With rev-vdW-DF2, we obtain for Heusler Ni2ZrAl a net moment per formula unit of 0.00 μB.
With DFT-PBEsol, we obtain for CoMn (Pm-3m) a net moment per formula unit of 3.99 μB.
Calculations on CaBi2 (Cmcm) with DFT-r2SCAN yield a net moment per formula unit of 0.00 μB.
With DFT-r2SCAN, we obtain for VNi2Pd6 (C2/m) a net moment per formula unit of 0.68 μB.